Computed values

Crystal & Space group & Method & Result \\
\hline
hexagonal CaAlBiO & P6_3mc, no. 186 & SOGGA11 & calculated bandgap 1.0 eV \\
orthorhombic SrAg5Ga7 & Imm2, no. 44 & r2SCAN meta-GGA & ρ × λ (worst axis) 21.2 ×10⁻¹⁶ Ω m² \\